Within r²SCAN, the (1 0 0) surface of tetragonal VGa in P4/mmm, no. 123 (terminated by a half layer of V over Ga) is found to have a direction-averaged surface stress (tensile positive) of 0.9 N/m.
The (11-20) surface of CdGa4Sb4S in R3m (ending in CdGa4Sb4S over CdGa4Sb4S) was studied in r2SCAN+rVV10, where its direction-averaged surface stress (tensile positive) equals 0.4 N/m.
The (1 0 -1) surface of monoclinic SrRhSb in P21/c, no. 14 (terminated by Rh over SrSb) was studied in r2SCAN+rVV10, where its direction-averaged surface stress (tensile positive) equals 0.8 N/m.
Within r²SCAN, the (001) surface of Dy2Mo3Si4 in P21/c (ending in half a plane of Mo over Dy) is found to have a direction-averaged surface stress (tensile positive) of 2.2 N/m.
The (2 1 1) surface of orthorhombic YWB4 in Pbam, no. 55 (terminated by YWB4 over YWB4) was studied in r²SCAN, where its direction-averaged surface stress (tensile positive) equals 2.3 N/m.
The (1 1 0) surface of tetragonal Nd2Ni2In in P4/mbm, no. 127 (terminated by a half layer of In over Nd) was studied in r²SCAN, where its direction-averaged surface stress (tensile positive) equals 0.8 N/m.
The (1 0 0) surface of orthorhombic Ca5In2N4 in Cmce, no. 64 (terminated by Ca5In2N4 over Ca5In2N4) was studied in r²SCAN, where its direction-averaged surface stress (tensile positive) equals 1.2 N/m.
Within r²SCAN, the (10-11) surface of rhombohedral Y2Rh3Ge in R-3m, no. 166 (terminated by a half layer of Rh over Y) is found to have a direction-averaged surface stress (tensile positive) of 2.9 N/m.
Within r²SCAN, the (021) surface of Ba2BiZrO6 in P-1 (ending in O over O) is found to have a direction-averaged surface stress (tensile positive) of 0.9 N/m.
The (10-11) surface of trigonal GaGeO3 in P-31m, no. 162 (terminated by O over Ga) was studied in r²SCAN, where its direction-averaged surface stress (tensile positive) equals 0.8 N/m.
The (1 0 0) surface of cubic GdPt4In in F-43m, no. 216 (terminated by a half layer of Gd over 2 Pt) was studied in r²SCAN, where its direction-averaged surface stress (tensile positive) equals 2.0 N/m.
The (1 1 0) surface of cubic ZrZn in Pm-3m, no. 221 (terminated by ZrZn over ZrZn) was studied in r²SCAN, where its direction-averaged surface stress (tensile positive) equals 2.1 N/m.
Within r²SCAN, the (100) surface of YB2C in Pbam (ending in C over B) is found to have a direction-averaged surface stress (tensile positive) of 0.0 N/m.
Within r2SCAN+rVV10, the (11-20) surface of rhombohedral CdIn4P4S in R3m, no. 160 (terminated by CdIn4P4S over CdIn4P4S) is found to have a direction-averaged surface stress (tensile positive) of 0.4 N/m.
The (0 1 0) surface of monoclinic Bi5Cu4S10 in C2/m, no. 12 (terminated by Bi5Cu4S10 over Bi5Cu4S10) was studied in r²SCAN, where its direction-averaged surface stress (tensile positive) equals 0.3 N/m.
The (0001) surface of rhombohedral HfZr3N4 in R-3m, no. 166 (terminated by a half layer of Zr over N, Zr and N) was studied in r²SCAN, where its direction-averaged surface stress (tensile positive) equals 0.7 N/m.
Within r²SCAN, the (0001) surface of TiFe6Ge6 in P6/mmm (ending in half a plane of Ge over Ge) is found to have a direction-averaged surface stress (tensile positive) of 2.5 N/m.
The (010) surface of Fe2Ni in Cmcm (ending in FeNi over 2 Fe) was studied in r²SCAN, where its direction-averaged surface stress (tensile positive) equals 2.9 N/m.
The (01-12) surface of MgZr4C3 in R-3m (ending in Zr over C, Zr and MgC) was studied in r²SCAN, where its direction-averaged surface stress (tensile positive) equals 1.0 N/m.
Within r²SCAN, the (1 1 1) surface of cubic Zr3TiO in Pm-3m, no. 221 (terminated by a half layer of O over Zr3Ti) is found to have a direction-averaged surface stress (tensile positive) of 1.1 N/m.
Within r2SCAN+rVV10, the (10-1) surface of Bi3SbS6 in P21/m (ending in S over Bi) is found to have a direction-averaged surface stress (tensile positive) of 0.0 N/m.
Within r²SCAN, the (1 0 0) surface of orthorhombic CaPtSi in Pnma, no. 62 (terminated by Ca over Si) is found to have a direction-averaged surface stress (tensile positive) of 2.1 N/m.
Within r²SCAN, the (0 1 1) surface of orthorhombic TiW in Pmmn, no. 59 (terminated by TiW over TiW) is found to have a direction-averaged surface stress (tensile positive) of 2.6 N/m.
The (10-10) surface of Ti2GeC MAX phase in P63/mmc, no. 194 (terminated by Ge (out of Ti2Ge) over 2 Ti (out of Ti2Ge) and 2 C) was studied in r²SCAN, where its direction-averaged surface stress (tensile positive) equals 1.9 N/m.
Within r2SCAN+rVV10, the (0 0 1) surface of monoclinic La6Ir2TeSe3 in C2/m, no. 12 (terminated by a half layer of Te over La) is found to have a direction-averaged surface stress (tensile positive) of 0.5 N/m.
The (1 1 0) surface of tetragonal Tl5Te2Cl in I4/mcm, no. 140 (terminated by a half layer of Tl4Te2 over 2 Tl) was studied in r2SCAN+rVV10, where its direction-averaged surface stress (tensile positive) equals 0.1 N/m.
The (10-10) surface of K2Hg7 in P-3m1 (ending in half a plane of Hg over 2 Hg) was studied in r²SCAN, where its direction-averaged surface stress (tensile positive) equals 0.2 N/m.
The (1 0 1) surface of orthorhombic CaPdSn in Pnma, no. 62 (terminated by Ca over Pd, Ca and Sn) was studied in r²SCAN, where its direction-averaged surface stress (tensile positive) equals 0.5 N/m.
Within r²SCAN, the (111) surface of rock-salt InSe in Fm-3m (ending in half a plane of In over Se) is found to have a direction-averaged surface stress (tensile positive) of 1.2 N/m.
The (11-20) surface of V3AsTe3 in P63/m (ending in half a plane of As over V) was studied in r²SCAN, where its direction-averaged surface stress (tensile positive) equals 0.6 N/m.
Within r²SCAN, the (0 0 1) surface of body-centered tetragonal indium (terminated by In over In) is found to have a direction-averaged surface stress (tensile positive) of 0.3 N/m.
Within r2SCAN+rVV10, the (110) surface of Ba2Ca2BiSbS in I4mm (ending in half a plane of Ca over Ba2BiSbS) is found to have a direction-averaged surface stress (tensile positive) of 0.3 N/m.